First-principles data

The Lu 4d core level of fergusonite LuNbO4 [C2/c] (reference: lutetium, in space group 194) was studied in DFT (r2SCAN), where its binding energy shift equals -1.51 eV, its initial state part of the shift equals -3.51 eV and its screening part of the shift equals 2.00 eV.